Computed values

- Mg$_{2}$ZnAs$_{2}$ (P3m1, #156): HSE06 hybrid DFT net magnetic moment 0.00 μB/formula unit
- Tl4CdTe3 (I4/mcm): r2SCAN meta-GGA net magnetic moment 0.00 μB per formula unit
- CaRuO$_{3}$ (I4/mcm, #140): revPBE net magnetic moment 0.42 μB per formula unit
- HgZnSn$_{2}$P$_{4}$ (I$\bar{4}$2m, #121): HSE06 hybrid DFT magnetic moment 0.00 μB/formula unit
- GeV$_{3}$O$_{9}$ (C2/c, #15): r2SCANh (remark: the magnetic order is undecided) magnetic moment per formula unit 1.00 μB
- SrAl$_{4}$O$_{7}$ (C2/c, #15): r2SCAN meta-GGA magnetic moment 0.00 μB per formula unit
- MgPt$_{5}$Ag$_{3}$ (P31m, #157): r2SCAN meta-GGA total magnetic moment per formula unit 0.00 μB
- cubic BaSnO$_{3}$ (Pm$\bar{3}$m, #221): r2SCAN0 total magnetic moment 0.00 μB/formula unit
- HfSBr (R3m, #160): r2SCAN+rVV10 (remark: the magnetic order is undecided) net moment 0.80 μB/formula unit
- SiAs (P6$_{3}$/mmc, #194): r2SCAN meta-GGA total magnetic moment 0.00 μB per formula unit
- FrCuNpSe$_{3}$ (Cmcm, #63): r2SCAN+rVV10 total spin moment 0.00 μB per formula unit
- Ba3PCl3 (Pm-3m): r2SCAN meta-GGA magnetic moment 0.00 μB per formula unit
- Ag$_{7}$CuCd$_{4}$Si$_{4}$S$_{16}$ (I$\bar{4}$, #82): r2SCANh total magnetic moment per formula unit 0.00 μB
- Zr$_{6}$Ni$_{16}$Si$_{7}$ G-phase: r2SCAN meta-GGA magnetic moment 0.00 μB/formula unit
- CaAgBi (P6$_{3}$/mmc, #194): r2SCAN meta-GGA total spin moment per formula unit 0.00 μB
- PrAcN$_{2}$ (Pna2$_{1}$, #33): r2SCAN meta-GGA (remark: 4f moments left out) net magnetic moment 0.00 μB/formula unit
- Zr$_{2}$PTe$_{2}$ (R$\bar{3}$m, #166): r2SCAN+D4 total magnetic moment 0.00 μB per formula unit
- C4H6S6 (C2): r2SCAN+D4 magnetic moment per formula unit 0.00 μB
- Co$_{2}$Ni$_{3}$Pd$_{3}$ (P2/m, #10): PBEsol+SOC (remark: another spin order may be lower) net magnetic moment 6.57 μB/formula unit
- TaTe$_{2}$ (P6$_{3}$mc, #186): vdW-DF3-opt2 net moment per formula unit 0.00 μB
- Co$_{4}$Ni$_{3}$Cu (P2/m, #10): vdW-DF2 (remark: another spin order may be lower) magnetic moment 8.30 μB per formula unit
- PH$_{2}$F$_{3}$ (R3, #146): r2SCAN+D4 total magnetic moment 0.00 μB/formula unit
- Cd$_{2}$Pb$_{2}$SbP$_{3}$ (C2, #5): r2SCAN+rVV10 magnetic moment 0.00 μB/formula unit
- SnSi$_{4}$Se$_{2}$S$_{4}$ (I$\bar{4}$m2, #119): r2SCAN meta-GGA total magnetic moment 0.00 μB per formula unit